## Rh3Ba2 (#64)
DFT (r2SCAN) results
bulk resistivity times mean free path along the axis where the product is largest: 158 ×10⁻¹⁶ Ω m²

## GaIr3La2 (#166)
HISS results
density of states N(E) averaged over approximately E_F ± 0.2 eV: 0.283 states/eV per atom